Q: What does r2SCAN meta-GGA give for LaCo3Ni2 [P6/mmm, No. 191]?
A: The unit cell volume (Z = 1) is 85.74 Å³.

Q: What does PET-OMat-S (machine-learned potential) give for CrNiF6 [R-3, No. 148]?
A: The conventional cell volume (hexagonal axes, 24 atoms) is 304.9 Å³.

Q: What does DFT (PBEsol) give for Sr2MgCl6 [C2/m, No. 12]?
A: The cell volume V (18 atoms) is 443.6 Å³ and the volume per atom is 24.64 Å³.

Q: What does r2SCAN+rVV10 give for TiPt2Se4Te2 [P-3m1]?
A: The volume of the unit cell is 207.9 Å³, the number of formula units Z is 1 and the volume per atom is 23.10 Å³.

Task: estimate the DFT (PBEsol) result for Al4Sb3P [P-43m, No. 215].
Answer: unit cell volume 214.8 Å³ and number of formula units Z 1

Q: What does r2SCAN meta-GGA give for Cd4Se3S [P-43m, No. 215]?
A: The unit cell volume is 224.1 Å³ and the number of atoms in the cell is 8.

Task: estimate the rev-vdW-DF2 result for PbLuAuSe3 [Cmc21, No. 36].
Answer: volume of the conventional unit cell 635.0 Å³ and number of atoms in the cell 24

Task: estimate the DFT (PBEsol) result for MgTiN2 [R-3m].
Answer: conventional cell volume (hexagonal axes) 116.1 Å³ and number of atoms in the cell 12

Task: estimate the GFN1-xTB (tight binding) result for SnSi4Ge5 [I-4m2, No. 119].
Answer: unit cell volume (20 atoms) 479.5 Å³

Task: estimate the r2SCAN meta-GGA result for 2H-niobium diselenide [P63/mmc, No. 194].
Answer: unit cell volume (Z = 2) 142.2 Å³ and volume per atom 23.70 Å³

Q: What does r2SCAN meta-GGA give for LaPaSe2 [R-3m, No. 166]?
A: The conventional cell volume (hexagonal axes, Z = 3) is 315.5 Å³.

Q: What does r2SCANh give for Ag2InGaS4 [I-4, No. 82]?
A: The unit cell volume is 368.0 Å³ and the number of atoms in the cell is 16.

Q: What does r2SCAN+rVV10 give for As8S14 [P-1, No. 2]?
A: The volume of the conventional unit cell (Z = 1) is 537.5 Å³ and the volume per atom is 24.43 Å³.

Q: What does DFT (PBEsol) give for FePd (iron palladium) [Pm-3m, No. 221] (remark: not the ground state)?
A: The cell volume V (Z = 1) is 26.97 Å³ and the volume per atom is 13.48 Å³.

Task: estimate the HSEsol result for Mg26SiSe27 [F-43m, No. 216].
Answer: unit cell volume (216 atoms) 5620 Å³ and volume per atom 26.02 Å³

Q: What does r2SCAN+U give for YCu2F6 [C2/m, No. 12]?
A: The cell volume (Z = 2) is 244.1 Å³.

Task: estimate the DFT (PBEsol) result for SrRuGe3 [P63/mmc, No. 194].
Answer: volume of the conventional unit cell 189.6 Å³ and number of formula units Z 2

Q: What does r2SCAN+rVV10 give for RbInBr2 [Pnma, No. 62]?
A: The unit cell volume (Z = 4) is 583.5 Å³.

Task: estimate the GFN1-xTB (tight binding) result for Ge3C [P3m1].
Answer: volume of the unit cell 147.1 Å³ and number of formula units Z 2

Q: What does r2SCAN meta-GGA give for KScC2O6 [R-3]?
A: The volume of the unit cell (hexagonal axes) is 383.6 Å³, the number of atoms in the cell is 30 and the volume per atom is 12.79 Å³.

Task: estimate the r2SCAN meta-GGA result for Cr3Zn3C [Fd-3m, No. 227].
Answer: unit cell volume 1353 Å³ and number of atoms in the cell 112

Task: estimate the HSE06 hybrid DFT result for Sr2CP2ClBr [Cm, No. 8].
Answer: unit-cell volume (14 atoms) 398.9 Å³

Q: What does HSE06 hybrid DFT give for NbZrCN [R3m, No. 160]?
A: The volume of the unit cell (hexagonal axes) is 138.4 Å³ and the number of formula units Z is 3.

Q: What does r2SCAN meta-GGA give for Cu2SnTe3 [Imm2]?
A: The unit-cell volume is 344.4 Å³ and the number of atoms in the cell is 12.

Task: estimate the DFT (PBEsol) result for TiNbGe2Si2 [C2, No. 5].
Answer: volume of the unit cell (Z = 2) 178.8 Å³

Task: estimate the r2SCAN+rVV10 result for Ge4SiTe5 [R3m, No. 160].
Answer: unit cell volume (hexagonal axes) 799.2 Å³ and number of formula units Z 3

Task: estimate the rVV10 result for ThOPo [P4/nmm, No. 129].
Answer: unit-cell volume (6 atoms) 153.6 Å³

Q: What does r2SCAN meta-GGA give for MoIrGe [F-43m, No. 216]?
A: The volume of the conventional unit cell (12 atoms) is 205.5 Å³.

Q: What does r2SCAN meta-GGA give for BaTiSiO5 [C2/c]?
A: The volume of the unit cell is 416.6 Å³, the number of atoms in the cell is 32 and the volume per atom is 13.02 Å³.

Q: What does r2SCAN+rVV10 give for CrFePt2Pd2Cu2 [C222, No. 21] (remark: not the ground state)?
A: The cell volume (Z = 2) is 217.4 Å³.

Q: What does DFT (PBEsol) give for LiAcBi [P-6m2]?
A: The conventional cell volume (Z = 1) is 86.76 Å³.

Task: estimate the r2SCAN meta-GGA result for YZr2N3 [P4/mmm, No. 123].
Answer: volume of the conventional unit cell 308.2 Å³ and number of formula units Z 4